YBS3O12 (space group C2/c), Mg on Y's site | DD-RSH-CAM (remark: further charges may be stable) | (0/−1) CTL above the VBM: 2.94 eV | (0/−1) CTL below the CBM: 7.65 eV
SiGe (space group F-43m), Ta migration by the interstitial mechanism, ordered zinc-blende, charge 0, unpaired electrons: 1 | r²SCAN (remark: If the spin changes on the way, to 3 unpaired electrons, the barrier in r2SCAN could be as low as 2.05 eV; If the spin changes on the way, to 3 unpaired electrons, the barrier in HSE06 could be as low as 2.01 eV) | ΔEm for 3D migration: 2.21 eV
Mg3Ag2Al (space group Fd-3m) | r²SCAN | real part ε1 of the complex permittivity for 633 nm light: -28 | imaginary part of the dielectric constant at a wavelength of 633 nm: 25
Ti2Ta5Nb (space group I4/mmm) | r²SCAN | Ti-3d N(EF) per eV per Ti atom: 1.46 | Ta-5d N(EF) per eV per Ta atom: 1.05 | Nb-4d N(EF) per eV per Nb atom: 0.90
Cd4ZnS4Se(11-20) (space group R3m), 6.1 Å film | LDA (remark: doubtful: it includes the strain energy of another functional's geometry) | γ_surf: 0.55 J m-2
Rb2HgSnSe4 (space group I-42m) | r2SCAN+rVV10 | ratio of bulk to shear moduli (K/G): 1.75 | longitudinal speed of sound: 2.78 km/s | transverse acoustic velocity: 1.58 km/s | mean sound velocity vm: 1.76 km/s | Debye temperature (ΘD): 168 K | minimum lattice thermal conductivity: 0.34 W/(m·K)
Hf6GaSn (space group Pm-3) | r²SCAN | enthalpy of formation: -0.22 eV atom⁻¹
Na2ZnGeSe4 (space group Pc) | PET-MAD-S 1.6 (machine-learned potential) | shear modulus (VRH average): 8.74 GPa | VRH Young's modulus: 22.89 GPa | Γ-point frequency of the computational cell's topmost phonon branch: 287.4 cm⁻¹ | Poisson's ratio (Hill): 0.309 | polycrystalline longitudinal sound velocity: 2.839 km/s | S-wave velocity of the polycrystalline material: 1.492 km/s
SrMgZnF6 (space group P-31c), substitutional O impurity at the F site | r2SCAN with HSE06 band edges | (+1/0) CTL above the VBM: 1.37 eV | (+1/0) CTL below the CBM: 6.49 eV | (0/−1) CTL above the VBM: 3.95 eV | (0/−1) CTL below the CBM: 3.91 eV
filled skutterudite PrFe4P12 | r2SCAN+D4 | bulk modulus B0: 169 GPa
RbBiCu2F8 (space group I422) | r2SCAN+U | magnetization M: 0.00 μ_B/atom
LaAg2O4 (space group I4_1/a), -1.5% biaxial strain in the (001) plane | PBEsol | strain energy Es: 3.510 meV per atom | half-trace of the in-plane stress tensor (compression negative): -2.569 GPa
Sr2Pd6BP (space group R-3m) | r²SCAN | reflectance at a wavelength of 450 nm: 38 % | reflectance at a wavelength of 550 nm: 51 % | reflectance at a wavelength of 633 nm: 52 % | reflectance at a wavelength of 650 nm: 50 %
Y3Re2O10 (space group C2/m) | r²SCAN | size of the spin moment per rhenium atom with spin-orbit interaction included: 0.15 μB
YAlF6 (space group Fm-3m) | PBEsol | lowest q = 0 optical phonon frequency ν_opt (minus sign if imaginary): 21.46 cm⁻¹ | mean clamped-ion dielectric constant: 1.969 | n_avg (long-wavelength limit, mean over directions): 1.403 | extraordinary minus ordinary refractive index: 0.000
Cu3(PO4)2·H2O (space group C2/c) | HSE06 | magnitude of the largest Cu magnetic moment within atomic spheres: 0.80 μB